Crystal, Space group, Theory, Result
La3NiAlS7, P63, r2SCAN meta-GGA, quadrupole coupling size (Ni) 4.68 MHz; highest NQR line (Ni) 2.34 MHz; field gradient Vzz (Al) -0.34 ×10²¹ V/m²; field gradient's asymmetry (Al) 0.00; quadrupole coupling size (Al) 1.20 MHz; highest NQR line (Al) 0.361 MHz
SrCaZn2Bi4, I4mm, r2SCAN+rVV10, quadrupole coupling size (Ca) 0.356 MHz; highest NQR line (Ca) 0.076 MHz; field gradient Vzz (Zn) -1.48 ×10²¹ V/m²; field gradient's asymmetry (Zn) 0.12; quadrupole coupling size (Zn) 4.38 MHz; highest NQR line (Zn) 1.31 MHz
MnPd3In2, P4/mmm, r2SCAN meta-GGA, quadrupole coupling size (In) 38.1 MHz; highest NQR line (In) 6.35 MHz
Ag3 Al1 Mg1, "P21/c, monoclinic", r2SCAN meta-GGA, quadrupole coupling size (Al) 2.01 MHz; highest NQR line (Al) 0.539 MHz
Ga1 Pd1 Zr4, "P4/mcc, tetragonal", r2SCAN meta-GGA, quadrupole coupling size (Pd) 91.9 MHz; highest NQR line (Pd) 27.6 MHz; field gradient Vzz (Ga) 7.03 ×10²¹ V/m²; field gradient's asymmetry (Ga) 0.00; quadrupole coupling size (Ga) 29.1 MHz; highest NQR line (Ga) 14.5 MHz
Cu1 Ga3 Sn4 Sr2, "P-4m2, tetragonal", r2SCAN meta-GGA, quadrupole coupling size (Cu) 8.27 MHz; highest NQR line (Cu) 4.14 MHz
Au1 La3 Mg3 Tl2, "P-62m, hexagonal", r2SCAN meta-GGA, quadrupole coupling size (Mg) 0.838 MHz; highest NQR line (Mg) 0.250 MHz; field gradient Vzz (Tl) -23.3 ×10²¹ V/m²; field gradient's asymmetry (Tl) 0.00
Mn1 N1 Ti1 V1, "I4mm, tetragonal", r2SCAN meta-GGA, quadrupole coupling size (V) 1.33 MHz; highest NQR line (V) 0.284 MHz; field gradient Vzz (Mn) -1.71 ×10²¹ V/m²; field gradient's asymmetry (Mn) 0.00; quadrupole coupling size (Mn) 13.7 MHz; highest NQR line (Mn) 4.10 MHz
Ca2 O6 Pd1 Sc1, "P21/c, monoclinic", r2SCAN meta-GGA, quadrupole coupling size (Sc) 3.87 MHz; highest NQR line (Sc) 0.788 MHz
B2 Ir1 La2 N2 Ru1, "P-4m2, tetragonal", r2SCAN meta-GGA, quadrupole coupling size (Ru) 159 MHz; highest NQR line (Ru) 47.7 MHz
Cs2 Mg3 S4, "Ibam, orthorhombic", r2SCAN+rVV10, quadrupole coupling size (S) 1.97 MHz; highest NQR line (S) 1.11 MHz
As3 Ir4 La2 Sc1, "P-4m2, tetragonal", r2SCAN meta-GGA, quadrupole coupling size (Sc) 3.14 MHz; highest NQR line (Sc) 0.672 MHz
Li1 Na1 Te1, "Pnma, orthorhombic", r2SCAN+rVV10, quadrupole coupling size (Li) 0.011 MHz; highest NQR line (Li) 0.006 MHz; field gradient Vzz (Te) 1.98 ×10²¹ V/m²; field gradient's asymmetry (Te) 0.97
Bi1 In1 N2 Ti4, "P-6m2, hexagonal", r2SCAN meta-GGA, quadrupole coupling size (Bi) 535 MHz; highest NQR line (Bi) 89.1 MHz; field gradient Vzz (N) -0.41 ×10²¹ V/m²; field gradient's asymmetry (N) 0.00; quadrupole coupling size (N) 0.201 MHz; highest NQR line (N) 0.151 MHz
Bi1 Pd3 Sr2, "R-3m, rhombohedral", r2SCAN meta-GGA, quadrupole coupling size (Pd) 121 MHz; highest NQR line (Pd) 35.6 MHz; field gradient Vzz (Bi) 39.8 ×10²¹ V/m²; field gradient's asymmetry (Bi) 0.00; quadrupole coupling size (Bi) 406 MHz; highest NQR line (Bi) 67.7 MHz
Te3 Ti1 Zr1, "Cmc21, orthorhombic", r2SCAN+rVV10, quadrupole coupling size (Ti) 17.8 MHz; highest NQR line (Ti) 3.72 MHz
Br2 Cl1 N3 Sr6, "P-3m1, trigonal", r2SCAN meta-GGA, quadrupole coupling size (Cl) 2.95 MHz; highest NQR line (Cl) 1.47 MHz
CaScMg, P4/nmm, r2SCAN meta-GGA, quadrupole coupling size (Sc) 9.38 MHz; highest NQR line (Sc) 2.01 MHz; field gradient Vzz (Mg) -0.31 ×10²¹ V/m²; field gradient's asymmetry (Mg) 0.00; quadrupole coupling size (Mg) 1.49 MHz; highest NQR line (Mg) 0.447 MHz
Li4Ga3Si3O12Br sodalite, -, r2SCAN meta-GGA, quadrupole coupling size (O) 4.22 MHz; highest NQR line (O) 1.14 MHz; field gradient Vzz (Br) 0.00 ×10²¹ V/m²
Ni4 P3 Sr1, "P4/mmm, tetragonal", r2SCAN meta-GGA, quadrupole coupling size (Ni) 6.01 MHz; highest NQR line (Ni) 3.02 MHz
LaCu2Sb2O4Te2, I4/mmm, r2SCAN+rVV10, quadrupole coupling size (Cu) 3.63 MHz; highest NQR line (Cu) 1.81 MHz; field gradient Vzz (Sb) -18.9 ×10²¹ V/m²; field gradient's asymmetry (Sb) 0.00; quadrupole coupling size (Sb) 248 MHz; highest NQR line (Sb) 74.4 MHz
C20H28Cl2CoN8O12, P-1, r2SCAN+rVV10, quadrupole coupling size (Cl) 1.29 MHz; highest NQR line (Cl) 0.716 MHz
Be2 F6 Mg1, "C2/c, monoclinic", r2SCAN meta-GGA, quadrupole coupling size (Be) 0.277 MHz; highest NQR line (Be) 0.154 MHz
Hf5Ga3B, P63/mcm, r2SCAN meta-GGA, quadrupole coupling size (B) 0.774 MHz; highest NQR line (B) 0.387 MHz